Computed values

We ran r²SCAN on Ni6NbSc (P6_3/mmc) and found that its shear modulus is 98 GPa and its elastic modulus is 251 GPa.

We ran r²SCAN on W3V8Hf (P3m1) and found that its shear modulus is 83.2 GPa, its elastic modulus is 222 GPa, its ν is 0.33, its ρ_calc is 10.8 g/cm³, its bulk modulus B is 222 GPa and its A^U is 0.07.

We ran r²SCAN on Sn3Rh2Y2 (C2/m) and found that its shear modulus is 46.1 GPa, its elastic modulus is 121 GPa, its ν is 0.31, its ρ_calc is 8.11 g/cm³, its bulk modulus B is 107 GPa and its A^U is 0.64.

When Hf4YN4 (I4/m) is calculated with r²SCAN, the shear modulus is 137 GPa and the elastic modulus is 339 GPa.

We ran r²SCAN+rVV10 on SnPb5O8 (P2_12_12) and found that its shear modulus is 16 GPa and its elastic modulus is 42 GPa.

When ScVGe (P-62m) is calculated with GGA-PBEsol, the shear modulus is 76 GPa and the elastic modulus is 188 GPa.

When Al2Rh2CoFeHf2 (P-4m2) is calculated with r²SCAN, the shear modulus is 105 GPa, the elastic modulus is 266 GPa, the ν is 0.27, the ρ_calc is 10.5 g/cm³, the bulk modulus B is 191 GPa and the A^U is 0.04.

When Ni3Th3Sb4 (I-43d) is calculated with r²SCAN, the shear modulus is 69 GPa and the elastic modulus is 171 GPa.

We ran r²SCAN on Be6BN4 (P-3m1) and found that its shear modulus is 108 GPa and its elastic modulus is 278 GPa.

We ran r²SCAN+rVV10 on TaSr3P3O (Pnma) and found that its shear modulus is 26.4 GPa, its elastic modulus is 68.1 GPa, its ν is 0.29, its ρ_calc is 4.40 g/cm³, its bulk modulus B is 53.4 GPa and its A^U is 0.60.

We ran r²SCAN on Sn4PdRhSr2 (Amm2) and found that its shear modulus is 26.5 GPa, its elastic modulus is 69.0 GPa, its ν is 0.30, its ρ_calc is 7.15 g/cm³, its bulk modulus B is 55.1 GPa and its A^U is 1.1.

When AlPd12La3 (P4/mmm) is calculated with r²SCAN, the shear modulus is 43.5 GPa, the elastic modulus is 117 GPa, the ν is 0.35, the ρ_calc is 10.2 g/cm³, the bulk modulus B is 128 GPa and the A^U is 0.13.

We ran r²SCAN+rVV10 on ScNiGe (Pnma) and found that its shear modulus is 71 GPa and its elastic modulus is 182 GPa.

We ran r²SCAN on IrNi3Sc4 (Im-3m) and found that its shear modulus is 51 GPa and its elastic modulus is 135 GPa.

We ran r²SCAN on Cr4CoCuS8 (F-43m) and found that its shear modulus is 40.4 GPa, its elastic modulus is 106 GPa, its ν is 0.31, its ρ_calc is 4.07 g/cm³, its bulk modulus B is 93.4 GPa and its A^U is 0.01.

We ran r²SCAN on InTaZr2 (P4/mmm) and found that its shear modulus is 41.8 GPa, its elastic modulus is 112 GPa, its ν is 0.34, its ρ_calc is 9.31 g/cm³, its bulk modulus B is 114 GPa and its A^U is 2.5.

When Ga12PdLa4 (Im-3m) is calculated with r²SCAN, the shear modulus is 51 GPa and the elastic modulus is 125 GPa.

When Ni10YLa (Pmmm) is calculated with r²SCAN, the shear modulus is 69.3 GPa, the elastic modulus is 181 GPa, the ν is 0.31, the ρ_calc is 8.28 g/cm³, the bulk modulus B is 154 GPa and the A^U is 0.16.

We ran r²SCAN+rVV10 on C10H2N4O8Pb3 (C2/c) and found that its shear modulus is 12.7 GPa, its elastic modulus is 32.5 GPa, its ν is 0.28, its ρ_calc is 4.43 g/cm³, its bulk modulus B is 21.2 GPa and its A^U is 2.8.

We ran r²SCAN+rVV10 on sphalerite-type cadmium selenide and found that its shear modulus is 14.4 GPa and its elastic modulus is 39.8 GPa. As measured, CdSe (F-43m) has a Young's modulus of 53 GPa (film, on GaSb (211)B substrate, nanoindentation). As measured, CdSe (P63mc) has a shear modulus of 15.3 GPa.

When AlGaAu2La (I-4m2) is calculated with r²SCAN, the shear modulus is 32.4 GPa, the elastic modulus is 87.8 GPa, the ν is 0.36, the ρ_calc is 9.94 g/cm³, the bulk modulus B is 101 GPa and the A^U is 1.0.

We ran r²SCAN+rVV10 on cubic zirconium mononitride and found that its shear modulus is 161 GPa and its elastic modulus is 403 GPa. In experiments on it, the shear modulus is 153 GPa (rock salt, average shear modulus) and the Young's modulus is 500 GPa (cubic).

We ran r²SCAN on Ca2Ir2Ga3 (C2/m) and found that its shear modulus is 41.7 GPa, its elastic modulus is 108 GPa, its ν is 0.29, its ρ_calc is 8.18 g/cm³, its bulk modulus B is 81.2 GPa and its A^U is 1.6.

When V3O5F (Pmn21) is calculated with r²SCAN+U, the shear modulus is 92.7 GPa, the elastic modulus is 239 GPa, the ν is 0.29, the ρ_calc is 4.53 g/cm³, the bulk modulus B is 185 GPa and the A^U is 0.67.

When InScO3 (P6_3/mmc) is calculated with r²SCAN, the shear modulus is 65.0 GPa, the elastic modulus is 173 GPa, the ν is 0.33, the ρ_calc is 5.39 g/cm³, the bulk modulus B is 169 GPa and the A^U is 0.38.

When PbCa3H2 (Cmcm) is calculated with r²SCAN, the shear modulus is 26.6 GPa, the elastic modulus is 64.3 GPa, the ν is 0.21, the ρ_calc is 4.10 g/cm³, the bulk modulus B is 36.2 GPa and the A^U is 0.36.

When In2AuCa3 (P4/mmm) is calculated with r²SCAN, the shear modulus is 21.7 GPa, the elastic modulus is 55.8 GPa, the ν is 0.28, the ρ_calc is 5.69 g/cm³, the bulk modulus B is 43.0 GPa and the A^U is 2.1.

We ran r²SCAN on Al2PtPd3Y2 (P3m1) and found that its shear modulus is 41.2 GPa, its elastic modulus is 111 GPa, its ν is 0.34, its ρ_calc is 8.28 g/cm³, its bulk modulus B is 116 GPa and its A^U is 0.06.

When Li4Ni(AsO4)2 (P21/c) is calculated with r²SCAN+U, the shear modulus is 28 GPa and the elastic modulus is 72 GPa.

We ran r²SCAN on Ta6Rh5Pt (Immm) and found that its shear modulus is 94.0 GPa, its elastic modulus is 252 GPa, its ν is 0.34, its ρ_calc is 15.8 g/cm³, its bulk modulus B is 258 GPa and its A^U is 1.6.

When SnInFe2O6 (P1) is calculated with r²SCAN+U, the shear modulus is 68.0 GPa, the elastic modulus is 182 GPa, the ν is 0.34, the ρ_calc is 6.37 g/cm³, the bulk modulus B is 182 GPa and the A^U is 0.18.

We ran r²SCAN+rVV10 on Bi2AsTe (R-3m) and found that its shear modulus is 14.3 GPa, its elastic modulus is 39.8 GPa, its ν is 0.39, its ρ_calc is 8.69 g/cm³, its bulk modulus B is 61.0 GPa and its A^U is 26.